{"formula": "Y2Ni2S5", "sg": "R3", "xc": "r2SCAN+rVV10", "energy of formation [eV/atom]": -1.5}
{"formula": "Mg2Pd5Au5", "sg": "C2/m", "xc": "DFT (PBEsol)", "density of states within about 0.4 eV of the Fermi level [states/eV per atom]": 0.399}
{"formula": "U6O11", "sg": "Cm", "xc": "r2SCAN+U", "effective density of valence states at 300 K [per cm³]": 9.9e+20, "distance to the next valence band of its spin [eV]": 0.33}
{"formula": "Mo3Ni2N", "sg": "P4132", "xc": "PBEsol+DMFT", "largest lasting moment of a d shell in the paramagnet [μB]": 0.081, "largest instantaneous moment of a d shell [μB]": 1.747}
{"formula": "γ-CuMoO4", "sg": "P-1", "case": "at 300 K", "xc": "r2SCAN meta-GGA", "frequency below which heat is carried (50%) [cm-1]": 50, "frequency below which heat is carried (90%) [cm-1]": 205}
{"formula": "RbLiCu2Br4", "sg": "I222", "xc": "r2SCAN meta-GGA", "hole mass (harmonic mean over directions) [m_e]": 1.363}
{"formula": "In2AuPd3Ca2", "sg": "P3m1", "xc": "r2SCAN meta-GGA", "electrons per atom (filled shells, In 5p)": 2.3, "band centre from the Fermi level (filled shells, In 5p) [eV]": -2.78}
{"formula": "Na2C2O4", "sg": "P21/c", "xc": "r2SCAN meta-GGA", "net moment [μB/atom]": 0.0}
{"formula": "VRb3O3Se", "sg": "P2_1/m", "xc": "r2SCAN meta-GGA", "energy above hull [meV/atom]": 0.0, "cohesive energy [eV/atom]": 4.38, "density [g/cm³]": 3.74}
{"formula": "SnTi2NbS8", "sg": "C2", "case": "2D sheet, 1L nanosheet", "xc": "rVV10", "cleavage energy [J/m2]": 0.4}
{"formula": "GdSi2 in contact with 3C-SiC (001)", "xc": "r2SCAN with HSE06 band edges", "remark": "this method failed its lab check; 4f levels left out", "electron barrier [eV]": 0.73, "hole barrier [eV]": 1.49}
{"formula": "CsCuHgS2", "sg": "P2/c", "xc": "r2SCAN+rVV10", "electron density of states mass [m_e]": 0.96, "effective density of conduction states at 300 K [per cm³]": 2.4e+19, "distance to the next conduction band [eV]": 0.02, "hole mass [m_e]": 1.4, "hole density of states mass [m_e]": 1.8, "effective density of valence states at 300 K [per cm³]": 6.3e+19}
{"formula": "Ta2InSe4", "sg": "Pmm2", "xc": "r2SCAN+rVV10", "energy of formation [eV/atom]": -0.8}
{"formula": "Zn2Cu4MnTi", "sg": "P4/mmm", "xc": "r2SCAN meta-GGA", "plasma frequency [eV]": 3.64, "rms Fermi velocity [×10⁵ m/s]": 3.73, "resistivity times mean free path [×10⁻¹⁶ Ω m²]": 16.2, "lowest plasma frequency [eV]": 2.55, "highest plasma frequency [eV]": 4.07, "resistivity times mean free path along best axis [×10⁻¹⁶ Ω m²]": 13.7}
{"formula": "Ti5GaSe8", "sg": "P1", "xc": "r2SCAN meta-GGA", "net moment [μB/atom]": 0.3}
{"formula": "Ag5Zn2Sn", "sg": "Immm", "xc": "r2SCAN meta-GGA", "states at Fermi level with spin-orbit coupling [per eV per atom]": 0.28}